Computed values

When cubic NaS (space group F$\bar{4}$3m) is calculated with SevenNet-l3i5 (machine-learned potential), the unit cell volume is 263.6 Å³ and the number of atoms in the cell is 8.
When Y2Ti3MnAl4C2 (space group Fmmm) is calculated with MACE-MPA-0 (machine-learned potential) (remark: not the ground state), the unit cell volume (48 atoms) is 791.7 Å³ and the volume per atom is 16.49 Å³.
When monoclinic Rh$_{3}$Pd$_{4}$As$_{10}$P$_{4}$ (space group P2$_{1}$/c) is calculated with r2SCAN, the unit cell volume (Z = 2) is 719.9 Å³.
When trigonal CdZn$_{3}$S$_{4}$ (space group P3m1) is calculated with PBEsol, the unit cell volume is 328.6 Å³ and the number of formula units Z is 2.
We ran r2SCAN on monoclinic OsSbSe (space group P2$_{1}$/c) and found that its unit cell volume is 241.9 Å³, its number of formula units Z is 4 and its volume per atom is 20.16 Å³.
When ZrTiAs (space group I4/mmm) is calculated with HSEsol, the unit cell volume (Z = 4) is 204.9 Å³ and the volume per atom is 17.07 Å³.
When orthorhombic Cu$_{6}$GaSb (space group Pmm2) is calculated with PET-OMat-S (machine-learned potential), the unit cell volume (Z = 1) is 109.6 Å³.
When Y6MnAs2 (space group P-62m) is calculated with MACE-MPA-0 (machine-learned potential), the unit cell volume is 222.8 Å³, the number of atoms in the cell is 9 and the volume per atom is 24.75 Å³.
We ran PBE on orthorhombic Ba$_{2}$SnO$_{4}$ (space group Pbam) and found that its unit cell volume (14 atoms) is 242.6 Å³ and its volume per atom is 17.33 Å³.
When monoclinic CuMnP$_{2}$S$_{6}$ (space group C2) is calculated with r2SCAN+rVV10, the unit cell volume (Z = 2) is 394.4 Å³.
We ran r2SCAN+rVV10 on orthorhombic Ba$_{2}$In$_{2}$Se$_{5}$ (space group Pbca) and found that its unit cell volume is 2212 Å³, its number of formula units Z is 8 and its volume per atom is 30.72 Å³.
When cubic SrTl (space group Pm$\bar{3}$m) is calculated with r2SCAN+rVV10, the unit cell volume (Z = 1) is 65.56 Å³ and the volume per atom is 32.78 Å³.
When tetragonal ordered Cd$_{0.25}$Zn$_{0.75}$Te (space group I$\bar{4}$2m) is calculated with HSE06, the unit cell volume is 487.5 Å³, the number of atoms in the cell is 16 and the volume per atom is 30.47 Å³.
We ran rVV10 on trigonal Zr$_{3}$S$_{4}$Te$_{2}$ (space group P3m1) and found that its unit cell volume (Z = 1) is 232.1 Å³.
We ran r2SCAN on tetragonal CoNiCd$_{2}$ (space group P4/mmm) and found that its unit cell volume (Z = 1) is 58.04 Å³ and its volume per atom is 14.51 Å³.
When 1T-NbTe$_{2}$ is calculated with rVV10, the unit cell volume is 84.23 Å³, the number of formula units Z is 1 and the volume per atom is 28.08 Å³.